formula; space group; functional; remark; alloy formation enthalpy from the R-3 parent compounds SrGaB2O6 and SrGaB2S6 [meV atom⁻¹]
SrGaB2S3O3; P1; rVV10; doubtful: it includes the strain energy of another functional's geometry; -38.70